DFT results

Task: estimate the G0W0@r2SCAN result for Ga2V2S5 (space group P-3m1, #164) (start: r²SCAN).
Answer: r2SCAN+G0W0 band gap 0.80 eV, smallest same-spin direct gap from G0W0 on top of r²SCAN 0.98 eV, spin splitting of the conduction band edge (r2SCAN+G0W0) 0.00 eV and valence band edge spin splitting (G0W0 on r2SCAN) 0.00 eV

Task: estimate the G0W0@r2SCAN result for calcite-type FeBO3 (space group R-3c) (start: r²SCAN).
Answer: r2SCAN+G0W0 band gap 3.26 eV, smallest same-spin direct gap from G0W0 on top of r²SCAN 3.27 eV, spin splitting of the conduction band edge (r2SCAN+G0W0) 0.00 eV and valence band edge spin splitting (G0W0 on r2SCAN) 0.00 eV